First-principles data

BiNiSe (P213)
functional: r²SCAN
unit cell volume (Z = 4): 240.5 Å³
volume per atom: 20.04 Å³

Ta2RuRhGaAl (Amm2)
functional: HISS
cell volume (12 atoms): 179.0 Å³

Ta2W2Ge3Si5 (Pm)
functional: GGA-PBEsol
cell volume (12 atoms): 173.5 Å³

zincblende ZnSe (F-43m)
functional: r2SCAN+D3(BJ)
unit cell volume (Z = 4): 178.9 Å³
volume per atom: 22.36 Å³

InOF (P21/c)
functional: SevenNet-0 (machine-learned potential)
remark: doubtful
unit cell volume (12 atoms): 160.3 Å³
volume per atom: 13.36 Å³

Rb3CeDy2S6 (C2/m)
functional: r2SCAN+rVV10
unit cell volume (24 atoms): 666.2 Å³
volume per atom: 27.76 Å³

SiH3I (P21/c)
functional: r2SCAN+D3
volume of the unit cell (20 atoms): 385.4 Å³
volume per atom: 19.27 Å³

CdI2-type SnSe2
functional: r2SCAN+D3(BJ)
volume of the unit cell (3 atoms): 78.82 Å³

Cd3SSeTe (Imm2)
functional: r2SCAN+D4
volume of the unit cell (Z = 2): 351.8 Å³

TiNbGe2 (R-3m)
functional: GGA-PBEsol
cell volume (hexagonal axes): 205.9 Å³
number of formula units Z: 3

TaMo2N2 (P63/mmc)
functional: r²SCAN
volume of the unit cell (10 atoms): 115.4 Å³

La8P4Se3 (C2/m)
functional: r²SCAN
volume of the unit cell: 890.9 Å³
number of formula units Z: 2
volume per atom: 29.70 Å³